Calculated properties

T2-MgAl2C2 by PBEsol → unit cell volume (Z = 1) 56.95 Å³
S1 Sb1 Y2 [Pnma, no. 62] by PBEsol → unit cell volume 404.5 Å³, number of formula units Z 4